First-principles data

Calculations on BP (P63/mmc, hexagonal) with HSE yield an average electron effective mass of 0.42 m_0. As measured, BP (zincblende, F-43m) has an electron mass of 0.67 m_e (300 K). With DFT-LDA, we obtain for AgPO3 (R-3, rhombohedral) an average electron effective mass of 0.40 m_0. Calculations on Sr2RhZrO6 (C2/m) with HSE yield an average electron effective mass of 0.57 m_0. With r²SCAN+rVV10, we obtain for Ca2SrTe3 (Immm, orthorhombic) an average electron effective mass of 0.37 m_0.